Q: What does r2SCAN meta-GGA give for Sn2ZnNa4Rb2 (space group #12)?
A: The Fermi-level density of states g(EF) in the presence of SOC is 0.08 per eV per atom.

Q: What does r2SCAN meta-GGA give for Zn6AgIrBa2 (space group #225)?
A: The Fermi-level density of states g(EF) in the presence of SOC is 0.34 per eV per atom.

Task: estimate the r2SCAN meta-GGA result for SnCoMg4 (space group #71).
Answer: Fermi-level density of states g(EF) in the presence of SOC 0.20 per eV per atom

Q: What does r2SCAN meta-GGA give for Sn3V12As (space group #47)?
A: The Fermi-level density of states g(EF) in the presence of SOC is 0.90 per eV per atom.